Calculated properties

formula & space group & method & remark & result \\
\hline
CrHf2N & No. 194 & r²SCAN & not the ground state & cell volume (Z = 2) 123.4 Å³; volume per atom 15.42 Å³ \\
N4NbTa2V & No. 187 & PBEsol & - & cell volume (8 atoms) 81.02 Å³; volume per atom 10.13 Å³ \\
Sb2Zn & No. 14 & MACE-MPA-0 (machine-learned potential) & - & cell volume (24 atoms) 761.4 Å³ \\
half-Heusler BiLuPt & No. 216 & r2SCAN+D4 & - & cell volume (Z = 4) 287.8 Å³ \\
CdSi2SrZn & No. 119 & HSE06 & - & cell volume 210.6 Å³; number of formula units Z 2 \\
NaCl-type CHf & - & r²SCAN & - & cell volume (8 atoms) 99.50 Å³ \\
CaCuGa & No. 62 & r²SCAN & - & cell volume (Z = 4) 231.8 Å³ \\
Ge11Si5O32 & Cmmm & r²SCAN & - & cell volume (96 atoms) 845.8 Å³ \\
MoN2Ti & No. 194 & r²SCAN & - & cell volume (8 atoms) 78.44 Å³ \\
AlCHf2 MAX phase & No. 194 & r²SCAN & - & cell volume (8 atoms) 132.3 Å³ \\
CoPd2PtNi4 & P4/mmm & LDA & - & cell volume 94.53 Å³; number of formula units Z 1; volume per atom 11.82 Å³ \\
MgYCo3Cu & R3m & SevenNet-l3i5 (machine-learned potential) & - & cell volume (hexagonal axes) 262.6 Å³; number of atoms in the cell 18; volume per atom 14.59 Å³ \\